PtPd2Al in I4/mcm
functional: rVV10+SOC
N(E) within ~0.4 eV of E_F: 0.595 states/eV per atom

Mo4Al3 in I4/mmm
functional: r²SCAN
⟨V_Bader⟩(Mo): 18.5 Å^3
⟨V_Bader⟩(Al): 11.0 Å^3